DFT results

## C₄H₆N₂O₆ (P-1, #2)
r²SCAN+rVV10 results
volume of the unit cell (36 atoms): 310.7 Å³

## Sc3RhS6 (R3)
r²SCAN+rVV10 results
volume of the unit cell (hexagonal axes): 590.7 Å³
number of atoms in the cell: 30

## vacancy-ordered double perovskite rubidium hexaiodoplatinate
r²SCAN+rVV10 results
volume of the unit cell: 1397 Å³
number of formula units Z: 4

## V₃Cr₅ (P4/mmm, #123)
MACE-MPA-0 (machine-learned potential) results
volume of the unit cell (Z = 1): 98.68 Å³